First-principles data

PW91 gives cubic Zr4Se3S (Pm-3m) a cell volume (8 atoms) of 159.2 Å³ and a volume per atom of 19.91 Å³.
HSE06+D3(BJ) predicts that InAl2B5N8 (P3m1) has a cell volume (Z = 1) of 170.6 Å³.
DFT-r2SCAN gives orthorhombic BiMnMg14 (Amm2) a unit-cell volume (Z = 2) of 718.4 Å³ and a volume per atom of 22.45 Å³.
rev-vdW-DF2 gives monoclinic Mo4Te7S (Cm) a cell volume V of 587.8 Å³, a number of atoms in the cell of 24 and a volume per atom of 24.49 Å³.
PBE+D3 gives triclinic silver dimolybdate a unit cell volume of 295.9 Å³ and a number of formula units Z of 2.
DFT-r2SCAN predicts that cubic Cr4K3F12 (Im-3m) has a unit cell volume (Z = 2) of 534.3 Å³ and a volume per atom of 14.06 Å³.
DFT-r2SCAN gives monoclinic AlAu4Mn (C2/m) a unit cell volume (12 atoms) of 199.0 Å³ and a volume per atom of 16.58 Å³.
MACE-MPA-0 (machine-learned potential) predicts that monoclinic GeSi3O8 (C2) has a cell volume V of 376.9 Å³ and a number of formula units Z of 2.
DFT-HSE06 gives monoclinic Ti2CaSrF10 (C2) a conventional cell volume of 443.6 Å³ and a number of formula units Z of 2.
SevenNet-0 (machine-learned potential) gives monoclinic GeSn5N8 (Pm) a unit-cell volume of 232.2 Å³ and a number of formula units Z of 1.
DFT-r2SCAN gives Ag2SeBr6 (Fm-3m) a unit cell volume of 1025 Å³ and a number of formula units Z of 4.
PET-OMat-S (machine-learned potential) gives In2Ga2AlP5 (R3m) a volume of the unit cell (hexagonal axes, 30 atoms) of 691.2 Å³.